We ran r2SCAN+rVV10 on Ra2AtBrF2 (P4mm) and found that its atomic volume is 30.2 Å³/atom.
We ran r²SCAN on La2O2Se (I4/mmm) (+0.5% equibiaxial strain in (001)) (remark: without LO-TO splitting) and found that its highest phonon wavenumber at q = 0 (without LO–TO splitting) is 442 cm-1.
When the ZnSnAs2(100) [I-42d]/Bi2OS2(001) [P4/nmm] interface is calculated with r2SCAN+rVV10, the work of separation is 0.405 J/m2, the shortest nearest-neighbour distance across the interface is 2.52 Å and the interface dipole (ID) is 0.00757 eV.
When TaN on Si(110) is calculated with r2SCAN with HSE06 band edges (remark: this method failed its lab check), the electron Schottky barrier is 0.32 eV and the hole Schottky barrier is 0.80 eV.
When HgAsO3 (P-31m) is calculated with r²SCAN, the ΔE_hull is 0.0 meV/atom, the cohesive energy (E_coh) is 3.43 eV/atom, the crystal density is 6.84 g/cm³ and the formation energy per atom including spin-orbit coupling is -1.049 eV/atom.
When Ti8CoCu3 (P4/mmm) is calculated with r²SCAN, the shear modulus G is 62.6 GPa, the modulus of elasticity in tension is 163 GPa, the transverse contraction ratio is 0.30, the crystal density is 5.83 g/cm³, the inverse volume compressibility is 136 GPa and the universal anisotropic index is 0.76.
When MnV4O12 (C2) is calculated with r2SCAN+U, the ΔE_hull is 66 meV/atom and the crystal density is 3.25 g/cm³.
We ran r²SCAN on ZnFeSc (Imma) and found that its ρλ along the worst axis is 45.6 ×10⁻¹⁶ Ω m².
We ran r2SCAN with HSE06 band edges on interstitial H in Ba2MgMoO6 (Fm-3m) (remark: further charges may be stable) and found that its 0–0 transition energy for hole capture starting from charge state 0 is 2.75 eV, its structural relaxation energy after a defect of charge 0 captures a hole is 0.86 eV, its mean phonon energy E_ph for capture of a hole by the 0 charge state is 73 meV, its HR factor S, lower limit (h⁺ capture, charge state 0) is 11.7, its classical activation energy for non-radiative capture of a hole by the defect with charge 0 is 1.04 eV and its PL peak position for radiative hole capture by the 0 charge state is 1.89 eV.
When GaInB2N4 (I-42m) (+0.8% equibiaxial strain in (110)) is calculated with r²SCAN, the a-axis length is 4.096 Å, the c is 8.905 Å, the crystal density is 5.830 g/cm³, the mean nearest-neighbor separation is 1.754 Å, the smallest first-neighbour distance of gallium is 1.946 Å and the longest Ga bond length in the first coordination shell is 1.953 Å.
When a chlorine-on-nitrogen antisite defect in LaCN2Cl (P21/m) (reduced coordinates (0.12, 0.25, 0.88), position 2e) is calculated with r2SCAN with HSE06 band edges (remark: further charges may be stable), the 0–0 transition energy for hole capture starting from charge state -2 is 3.23 eV, the structural relaxation energy after a defect of charge -2 captures a hole is 0.80 eV, the mean phonon energy E_ph for capture of a hole by the -2 charge state is 102 meV, the classical activation energy for non-radiative capture of a hole by the defect with charge -2 is 1.85 eV, the PL peak position for radiative hole capture by the -2 charge state is 2.43 eV and the PL band width W(300 K) for hole capture by the -2 state is 0.69 eV.
We ran r2SCAN+rVV10 on C5H3BrOS (P21/c) and found that its C 2p orbital occupancy per atom is 2.7, its barycentre of the filled part of the C 2p band referenced to the valence band edge E_v is -4.90 eV, its H 1s orbital occupancy per atom is 0.7, its barycentre of the filled part of the H 1s band referenced to the valence band edge E_v is -6.34 eV, its O 2p orbital occupancy per atom is 4.6 and its barycentre of the filled part of the O 2p band referenced to the valence band edge E_v is -3.35 eV.
When a neutral copper vacancy in CuAsSe (Pbcn) (Wyckoff position 8d at (0.17, 0.48, 0.31), in the Cu-rich limit) is calculated with r²SCAN, the unrelaxed defect formation energy is 0.07 eV.
When AlPd3Sc4 (P4/mmm) is calculated with r²SCAN, the electric field gradient V_zz at Al is -0.90 ×10²¹ V/m², the η of the EFG at Al is 0.00, the Al NQCC (absolute value) is 3.21 MHz and the highest pure quadrupole resonance frequency of aluminum is 0.962 MHz.
When InIr2Nb2Sb (I-42d) (T = 300 K) is calculated with r²SCAN, the phononic part of the thermal conductivity for heat flow along the crystallographic a axis is 16 W/m-K, the κ_L along b is 16 W/m-K and the LTC along the c-axis is 15 W/m-K.
When a neutral cobalt vacancy in Ni2CoW (I-4m2) (relative to the pure elements, supercell of 32 atoms) is calculated with r²SCAN, the formation energy is 1.85 eV.